Computed values

Ir(111) on Al2O3(11−20) (corundum structure) / r2SCAN+rVV10 with HSE06 band edges / electron barrier 3.85 eV
P63/mmc Ti2AlC(0001) on Immm LiC(101), fit 2 / r2SCAN+rVV10 with HSE06 band edges (remark: this method failed a lab check: a barrier's change between two metals on one substrate) / electron barrier 0.195 eV / hole barrier 4.45 eV
ScSi on GaP(001) / r2SCAN with HSE06 band edges (remark: this method failed a lab check: a barrier's change between two contacts on one III–V crystal; this method failed a lab check: a barrier's change between two nitrides or other such compounds on Si or Ge) / electron barrier 0.874 eV / hole barrier 1.36 eV
LiGa (110) [Fd-3m] on CaTiO3 (100) [Pnma] / r2SCAN+rVV10 with HSE06 band edges (remark: this method failed a lab check: a barrier's change between two metals on one substrate) / electron barrier 0.20 eV / hole barrier 3.73 eV
Cr3Si (100) [Pm-3n] on ZrSiO4 (110) [I4_1/amd] / r2SCAN+rVV10 with HSE06 band edges (remark: this method failed a lab check: a barrier's change between two metals on one substrate) / electron barrier 1.70 eV / hole barrier 4.79 eV
V2GaC (0001) [P6_3/mmc] on ZrO2 (001) [P4_2/nmc] / r2SCAN+rVV10 with HSE06 band edges (remark: this method failed a lab check: a barrier's change between two metals on one substrate) / electron barrier 0.88 eV / hole barrier 4.81 eV
Al on GaP (100) / r2SCAN with HSE06 band edges (remark: this method failed a lab check: a barrier's change between two contacts on one III–V crystal; this method failed a lab check: a barrier's change between two nitrides or other such compounds on Si or Ge) / electron barrier 1.29 eV / hole barrier 0.94 eV; vs expt.: Al on GaP: Schottky barrier for electrons = 1.07 eV (300 K, n-type), Schottky barrier for holes = 1.17 eV (interface Fermi level relative to valence band maximum)
Nb3Ge on 6H-SiC (0001) / r2SCAN with HSE06 band edges (remark: this method failed its lab check) / electron barrier 0.83 eV / hole barrier 2.08 eV
Hf2Cu on AlP(110) / r2SCAN with HSE06 band edges (remark: this method failed its lab check) / electron barrier 0.48 eV / hole barrier 1.78 eV
Ta2Co on AlN (10-10) / r2SCAN with HSE06 band edges (remark: this method failed its lab check) / electron barrier 2.38 eV / hole barrier 3.23 eV
YSi (010) [Cmcm] on ZnF2 (110) [P4_2/mnm], lattice match 3 / r2SCAN+rVV10 with HSE06 band edges (remark: this method failed a lab check: a barrier's change between two metals on one substrate) / electron barrier 0.374 eV / hole barrier 5.78 eV
Ni3P (110) [I-4] on Ag2BaS2 (0001) [P-3m1] / r2SCAN+rVV10 with HSE06 band edges (remark: this method failed a lab check: a barrier's change between two metals on one substrate) / electron barrier 0.733 eV / hole barrier 1.25 eV